Calculated properties

Calculations on HfWO5 [I4mm] with PBE yield a unit cell volume of 274.1 Å³ and a number of atoms in the cell of 14.